Simulation summary

Cd2GeSiAs4 (I-4), temperature: 300, grain: 50 / r²SCAN+rVV10 / share of the lattice thermal conductivity in r2SCAN with dispersion forces at 300 K that is left in grains of 50 nm: 32 %